Computed values

Cs2NaBiI6 (I4/m, No. 87) / r2SCAN meta-GGA / volume of the conventional unit cell: 933.6 Å³ / number of formula units Z: 2
CuPt-ordered Ga2PAs (R3m) / GFN1-xTB (tight binding) / volume of the conventional unit cell (hexagonal axes): 277.9 Å³ / number of formula units Z: 3
Sr$_{2}$Cu$_{3}$O$_{5}$ (Cmmm) / r2SCAN+SOC / volume of the conventional unit cell (20 atoms): 262.8 Å³
rock-salt TiN (Fm-3m) / GGA-PBE / volume of the conventional unit cell (Z = 4): 76.79 Å³ / volume per atom: 9.598 Å³
GaBPSb (P3m1) / r2SCAN meta-GGA / volume of the conventional unit cell: 76.91 Å³ / number of formula units Z: 1
NaLiNb$_{2}$S$_{4}$ (P$\bar{3}$m1) / PET-OMat-S (machine-learned potential) / volume of the conventional unit cell: 137.0 Å³ / number of formula units Z: 1 / volume per atom: 17.13 Å³
TlLa11Nb4O28 (P1) / HSE06 hybrid DFT / volume of the conventional unit cell (44 atoms): 663.1 Å³
Hf$_{4}$GaPbAs$_{6}$ (I$\bar{4}$2m) / rMS-RPBEl / volume of the conventional unit cell: 468.3 Å³ / number of formula units Z: 2 / volume per atom: 19.51 Å³
orthorhombic LaGaO$_{3}$ (Pnma) / r2SCAN meta-GGA / volume of the conventional unit cell: 237.4 Å³ / number of atoms in the cell: 20
VTaNbC$_{3}$ (P$\bar{3}$m1) / DFT-LDA / volume of the conventional unit cell (12 atoms): 120.7 Å³
KAgZrF6 (P312) / BLYP / volume of the conventional unit cell: 177.7 Å³ / number of atoms in the cell: 9 / volume per atom: 19.74 Å³
PbNbO$_{3}$ (Pm$\bar{3}$m) / DFT-LDA / volume of the conventional unit cell (5 atoms): 65.58 Å³
Sc$_{3}$HfZr$_{2}$Ru$_{3}$Ir$_{3}$ (Imm2) / PET-OMat-S (machine-learned potential) / volume of the conventional unit cell (24 atoms): 411.1 Å³
CuAu$_{3}$ (P4/mmm) / r2SCAN meta-GGA / volume of the conventional unit cell: 64.20 Å³ / number of formula units Z: 1
WMoSi$_{4}$ (C2/m) / DFT-LDA / volume of the conventional unit cell: 157.5 Å³ / number of formula units Z: 2
SiGe (P-6m2) / GFN1-xTB (tight binding) / volume of the conventional unit cell: 92.72 Å³ / number of formula units Z: 2 / volume per atom: 23.18 Å³
In$_{3}$AlP$_{4}$ (P3m1) / SCAN+rVV10 / volume of the conventional unit cell: 192.4 Å³ / number of formula units Z: 1
Ga$_{8}$TeSe$_{4}$S$_{3}$ (P3m1) / rev-vdW-DF2 / volume of the conventional unit cell (16 atoms): 390.5 Å³
CsCl-type PtAl / GGA-PBEsol / volume of the conventional unit cell (Z = 1): 28.66 Å³
CaCdMo$_{2}$O$_{8}$ (I$\bar{4}$) / r2SCAN meta-GGA / volume of the conventional unit cell (24 atoms): 305.9 Å³
B2 AlCo (Pm-3m) / EAM (force field) / volume of the conventional unit cell: 26.15 Å³ / number of atoms in the cell: 2 / volume per atom: 13.08 Å³
K2MgMnF6 (P4/mmm) / r2SCAN+U / volume of the conventional unit cell: 136.7 Å³ / number of formula units Z: 1 / volume per atom: 13.67 Å³
chalcopyrite CuGaTe$_{2}$ (I$\bar{4}$2d) / vdW-DF-cx / volume of the conventional unit cell (16 atoms): 434.9 Å³ / volume per atom: 27.18 Å³
PbMg3Se2Te2 (Amm2) / PET-MAD-S 1.6 (machine-learned potential) / volume of the conventional unit cell (Z = 2): 502.1 Å³
Ba$_{3}$Ge$_{4}$S (Pnma) / HSEsol / volume of the conventional unit cell: 946.2 Å³ / number of formula units Z: 4
Rb$_{2}$BiInBr$_{6}$ (I4/m) / r2SCAN+rVV10 / volume of the conventional unit cell (20 atoms): 762.2 Å³
Sc$_{2}$MoAl$_{3}$ (R$\bar{3}$m) / r2SCAN meta-GGA / volume of the conventional unit cell (hexagonal axes, Z = 3): 325.6 Å³ / volume per atom: 18.09 Å³
BiTeI (P3m1) / revPBE+D3(BJ) / volume of the conventional unit cell (3 atoms): 108.1 Å³
K2PdP2 (Cmcm) / r2SCAN meta-GGA / volume of the conventional unit cell (Z = 4): 527.8 Å³ / volume per atom: 26.39 Å³
Mg$_{4}$ZnO$_{5}$ (Immm) / GGA-PBE / volume of the conventional unit cell: 194.1 Å³ / number of formula units Z: 2
Cs$_{3}$PtI (R3c) / r2SCAN+rVV10 / volume of the conventional unit cell (hexagonal axes): 1535 Å³ / number of formula units Z: 6
La$_{4}$Al$_{3}$InO$_{4}$ (I4mm) / N12 / volume of the conventional unit cell: 524.7 Å³ / number of formula units Z: 2